Calculated properties

MnSbS2Br (space group C2/m)
functional: r2SCAN+rVV10 and PBEsol+U
frequency ω of the strongest infrared-active mode: 145 cm⁻¹
integrated intensity of the strongest infrared absorption band: 970 km/mol
total intensity of the IR-active modes: 2360 km/mol
frequency of the highest polar LO mode: 335 cm⁻¹

ordered RbPt2Se1.5S1.5 (space group P1)
functional: r2SCAN
volume: 25.7 A^3/atom

intermetallic PdCuAu2 (space group Fm-3m)
functional: r2SCAN
ε_1 at 633 nm: -9.0
imaginary part of the dielectric function at 633 nm: 14

TaVCSi (space group P-3m1)
functional: r2SCAN
calculated E_gap: 0.00 eV

calcium niobium oxide CaNb2O4 (space group Pbcm), H interstitial (H(i)), at the allowed chemical potentials that minimize its formation energy
functional: r2SCAN with HSE06 band edges
midgap formation energy: 2.01 eV

rubidium cobalt titanium sulfide RbCoTiS3 (space group P21/m)
functional: r2SCAN
maximum local spin magnetic moment μ_spin within a sphere: 1.75 Bohr magnetons

Fe8Co2Ga (space group C2/m)
functional: r2SCAN
Drude plasma energy ħΩ_p: 5.14 eV
root-mean-square Fermi velocity: 5.23 ×10⁵ m/s
interconnect figure of merit ρλ: 12.8 ×10⁻¹⁶ Ω m²
minimum plasma frequency: 5.09 eV
largest intraband plasma frequency: 5.24 eV
ρλ product along the best axis: 11.8 ×10⁻¹⁶ Ω m²

YPtSn (space group P-62m)
functional: r2SCAN
remark: metallic, and in good metals electrons carry most of the heat
Wiedemann–Franz electronic thermal conductivity at 300 K: 25 W/(m·K)
bulk/shear modulus ratio: 1.99
longitudinal sound velocity: 4.39 km s⁻¹
shear wave velocity: 2.40 km s⁻¹
Debye velocity: 2.68 km s⁻¹
θ_Debye: 286 K
theoretical minimum κ_L: 0.66 W/(m·K)

K2PrZr(PO4)3 (space group P213)
functional: HSE06
remark: 4f levels left out
calculated minimum direct band gap: 6.44 eV

HgPb3Se4 (space group P-43m)
functional: LDA
volume: 34.7 A^3/atom

ordered Sr3.5Ca0.5PdO6 (space group R32), temperature: 600 K
functional: r2SCAN
100 × F_cubic/F_harmonic at classical thermal displacements: 21
% of heat-carrying phonon scattering from 4ph processes: 9
100 × κ_C/(κ_P + κ_C): 24

titanium nickel sulfide Ti3NiS6 (space group R-3), under uniaxial strain of +1.5% in the [1-100] direction
functional: PBEsol+DMFT
maximum long-time d-shell magnetic moment in the paramagnetic phase: 0.315 Bohr magnetons
largest equal-time local magnetic moment of any d shell: 1.500 Bohr magnetons
quasiparticle mass enhancement 1/Z: 1.464

V (space group Pmma)
functional: r2SCAN
intensity reflection coefficient at 450 nm: 59 %
intensity reflection coefficient at 550 nm: 59 %
intensity reflection coefficient at 633 nm: 58 %
intensity reflection coefficient at 650 nm: 58 %

intermetallic CrRh6Pt (space group P4/mmm)
functional: r2SCAN
formation energy from the elements: -0.09 eV atom⁻¹

Cu6NiGeS8 (space group F-43m)
functional: r2SCAN+SOC
orbital moment per Cu atom (M ∥ a): 0.003 Bohr magnetons
orbital moment per Ni atom (M ∥ a): 0.061 Bohr magnetons

epsilon-Ag2V4O11, vanadium vacancy defect (Va(V)), 4i site at (0.15, 0, 0.15), in equilibrium with the host's decomposition products
functional: r2SCAN with HSE06 band edges
remark: further charges may be stable
defect formation energy at the valence band maximum (q = +1): 4.50 eV
defect formation energy at the valence band maximum (q = 0): 4.85 eV
defect formation energy at the valence band maximum (q = -1): 4.99 eV
defect formation energy at the valence band maximum (q = -2): 7.10 eV

NiCmO3 (space group Pnma)
functional: r2SCAN+U
Ni 3d electron count per atom (filled states): 8.1
mean energy of the filled nickel 3d states measured from the Fermi level: -3.76 eV
Cm 6d electron count per atom (filled states): 1.2
band center ε_6d − E_F of occupied Cm states: -3.61 eV
Cm 5f electron count per atom (filled states): 7.1
band center ε_5f − E_F of occupied Cm states: -1.21 eV

ordered MgTe0.75S0.25 (space group Pmn21), vanadium-for-Mg substitution, 2a (0, 0.83, 0.45)
functional: r2SCAN+rVV10 with HSE06 band edges
number of unpaired electrons in the +1 charge state: 2
number of unpaired electrons in the 0 charge state: 3
number of unpaired electrons in the -1 charge state: 4

Cs3SbO4 (space group Pnma)
functional: r2SCAN+rVV10
m_e* along c: 0.43 m₀
m_e* along b: 0.49 m₀
m_e*[100]: 0.49 m₀

TaNbW2 (space group Fm-3m)
functional: PET-OMAD-S (machine-learned potential)
Voigt–Reuss–Hill shear modulus: 59.96 GPa
VRH-averaged elastic modulus E: 165.2 GPa
elastic stiffness c11: 305.8 GPa
elastic stiffness c12: 183.9 GPa
elastic stiffness c44: 59.30 GPa
Poisson's ratio ν_H in the Hill approximation: 0.377

ordered Ir2Te2.25S0.75 (space group P1)
functional: PET-OMAD-S+D3(BJ) (machine-learned potential)
formation energy from the elements: -0.15 eV atom⁻¹

lanthanum iron phosphide LaFe2P2 (space group I4/mmm)
functional: r2SCAN
main component V_zz of the EFG tensor at La: -2.88 ×10²¹ V/m²
EFG asymmetry (La): 0.12
La quadrupolar coupling magnitude: 14.3 MHz
highest NQR transition frequency for La: 3.07 MHz
main component V_zz of the EFG tensor at Fe: 1.45 ×10²¹ V/m²
EFG asymmetry (Fe): 0.40

intermetallic ZrNb3Ru4 (space group Pmmm)
functional: r2SCAN
average Zr Bader charge: 1.55 e
average Nb Bader charge: 1.13 e
average Ru Bader charge: -1.23 e

C4H5AsO4S (space group P-1)
functional: rVV10
formation energy from the elements: -0.43 eV atom⁻¹

thallium manganese ruthenium oxide TlMnRuO6 (space group P312)
functional: r2SCAN
Néel point: 66 K
T_MF: 163 K
Weiss temperature θ_W: -217 K

cubic GeTe(111) deposited on BaSe3(100)
functional: r2SCAN+rVV10 with HSE06 band edges
barrier height for holes going from GeTe to BaSe3: 1.83 eV
barrier height for electrons going from BaSe3 to GeTe: 0.25 eV

intermetallic La12Ni6Bi (space group Im-3)
functional: r2SCAN
imaginary part of the dielectric constant due to interband transitions at 3 eV: 13
imaginary part of the dielectric constant due to interband transitions at 5 eV: 5.6

ordered inverse spinel Mg2MnO4, temperature: 300 K
functional: r2SCAN+U
100 × F_cubic/F_harmonic at classical thermal displacements: 14
% of heat-carrying phonon scattering from 4ph processes: 2
100 × κ_C/(κ_P + κ_C): 2

intermetallic BaRh2Ga9 (space group P6/mmm)
functional: r2SCAN
main component V_zz of the EFG tensor at Ba: -0.18 ×10²¹ V/m²
EFG asymmetry (Ba): 0.00
Ba quadrupolar coupling magnitude: 1.05 MHz
highest NQR transition frequency for Ba: 0.527 MHz
main component V_zz of the EFG tensor at Rh: -1.80 ×10²¹ V/m²
EFG asymmetry (Rh): 0.00

bismuth scandium sulfide BiScS3 (space group P21/m), antisite Bi on the S sublattice (Bi(S)), Wyckoff 2e, x = 0.73, y = 0.25, z = 0.97
functional: DD-RSH-CAM
trap level E_t − E_v (1+/3+): 0.88 eV
trap depth E_c − E_t (1+/3+): 1.14 eV
trap level E_t − E_v (0/1+): 0.90 eV
donor ionization energy (0/1+): 1.11 eV
acceptor ionization energy (1-/0): 0.96 eV
trap depth E_c − E_t (1-/0): 1.06 eV

ordered Ba0.5Ca0.5Ag2 (space group P6/mmm)
functional: r2SCAN
spectral width of the indefinite-permittivity range: 0.00 eV
mean interband ε″ (800–2500 nm): 25

Al(C4O4)(OH)·3H2O (space group P-1)
functional: HSE06
calculated minimum direct band gap: 4.47 eV
calculated E_g^SOC: 4.45 eV